Simulation summary

According to HSE06, rhombohedral CrKSe<sub>2</sub> [R3m] has a theoretical direct band gap of 2.12 eV.

According to r2SCAN+U+rVV10, Hg2CrF8 [C2/m] has a 300 K effective density of valence-band states N<sub>V</sub> of 3.6e+20 cm^-3, an energy offset ΔE to the next same-spin valence band of 0.08 eV and a magnitude of the VBM offset between spin channels of 0.27 eV.

According to PBEsol, Cu2SnS3 [Imm2] has a lowest q = 0 optical phonon frequency ν<sub>opt</sub> (minus sign if imaginary) of 65.20 cm⁻¹.

At the r²SCAN level, MgNb2S4 [Pnnm] (at 600 K) shows a lattice thermal conductivity along the a axis of 8.3 W/m·K, a κ<sub>L</sub>,b of 2.3 W/m·K and a κ<sub>L</sub>,c of 9.7 W/m·K.

According to r2SCAN+U shifted to the HSE06 gap, orthorhombic O<sub>5</sub>Sc<sub>2</sub>V [Pna2<sub>1</sub>] has a theoretical onset–gap separation (E<sub>onset</sub> − E<sub>gap</sub>) of 0.15 eV, an optical absorption edge at 10 μm⁻¹ (direct transitions only) of 2.81 eV, a direct absorption coefficient at 589 nm of 0.00 per μm and a maximum theoretical PV efficiency for a 0.5-micrometer-thick absorber (direct absorption only) of 10.2 %.

According to r²SCAN, K3CePu2O9 [Cm] has a net magnetic moment μ of 0.33 μB/atom.

According to r²SCAN, trigonal Cd<sub>2</sub>OTe [P3m1] (at 1 GPa) (remark: without LO-TO splitting) has a highest Γ-point phonon frequency of 424 cm⁻¹.

According to r2SCAN with HSE06 band edges, Cr on the Zn site (Cr<sub>Zn</sub>) in triclinic BiO<sub>6</sub>VZn<sub>2</sub> [P-1] (Wyckoff position 2i (0.28, 0.39, 0.67)) has a donor level (+1/0) above E<sub>v</sub> of 2.74 eV, a donor level (+1/0) below E<sub>c</sub> of 1.31 eV, an acceptor level (0/-1) above E<sub>v</sub> of 3.39 eV and an acceptor level (0/-1) below E<sub>c</sub> of 0.65 eV.